Computed values

Compound	Symmetry	Method	Wavenumber of the lowest-lying optical phonon at the Brillouin zone centre (negative if imaginary) [cm-1]	Orientation-averaged linear thermal expansion coefficient α_L(300 K) [×10⁻⁶ K⁻¹]	Grüneisen parameter at 300 K	Cp (300 K) [J/(mol K)]	Entropy at 298.15 K [J/(mol K)]
barium triselenide (BaSe3)	#63	PET-OMAD-S (machine-learned potential)	41.92	13.96	0.672	97.40	184.52
Mg6Ga2N	#225	PBEsol	79.92	19.50	1.554	209.97	261.81
MgBe2S3	Cc	PET-OMAD-S (machine-learned potential)	113.9	5.817	0.689	118.32	113.22
ZrOTe	#129	PBEsol	71.59	11.52	0.596	65.40	85.95
NbAl	#11	PET-OMAD-S (machine-learned potential)	144.8	8.053	1.472	45.28	52.74
TaMoN	#129	PBEsol	111.6	5.001	1.763	61.83	67.77
Ta3Ru	#223	r2SCAN	101.7	5.541	1.708	97.84	142.36
Sc3AlN	Pm-3m	r2SCAN	226.4	7.599	1.269	108.60	110.95